Calculated properties

hybrid DFT (HSE06) predicts that ZrTiInN (P-3m1) has a κ-weighted median phonon MFP (HSE06, BTE, 300 K) of 37.1 nm, a Γ_4ph/Γ_total of heat-carrying modes (300 K, BTE, HSE06) of 7.0 % and an increase in lattice thermal conductivity on isotopic purification at room temperature (HSE06) of 7.87 %.

HSE06 + spin-orbit coupling predicts that PdSi3P2 (P1) has a σ_3/τ (undoped, 300 K) of 0.00048 ×10¹⁸ per Ω m s, a σ_3/τ (undoped, 600 K) of 0.047 ×10¹⁸ per Ω m s and a σ_3/τ (undoped, 900 K) of 0.32 ×10¹⁸ per Ω m s.

r2SCAN+U predicts that Ti3VSb2(PO4)6 (R3) has a magnetization of 0.024 T.

r2SCAN+rVV10 predicts that Nb2Mn3Al (P63/mmc) has a highest magnetic moment on any atom of 2.75 μB, a magnetization of 0.00 T, an absolute spin polarisation at the Fermi level of 0.00 % and an energy of the lowest non-ferromagnetic order relative to the ferromagnetic state of -178 meV per magnetic atom.